Calculated properties

compound & space group & method & result \\
\hline
F$_3$GaNb & Pm$\bar{3}$m & DFT (r2SCAN) & cell volume V (Z = 1) 76.21 Å³ \\
lanthanum tantalate & Pbca & r²SCAN+SOC & cell volume V 664.5 Å³; number of atoms in the cell 48; volume per atom 13.84 Å³ \\